formula, space group, theory, density [g/cm³], energy above competing phases [meV/atom], cohesive energy [eV/atom], states at Fermi level [per eV per atom]
Ni3In7, "Im-3m, No. 229", DFT (r2SCAN), 8.39, -16, 3.26, 0.21